Computed values

La₂Nb₂Ge₂N (I4/mmm, #139) / r²SCAN / log moment slope with log volume: 1.31 / hydrostatic bulk modulus: 99.7 GPa
Zr₅TiIn₃ (P6₃/mcm, #193) / r²SCAN / log moment slope with log volume: 1.43 / hydrostatic bulk modulus: 102 GPa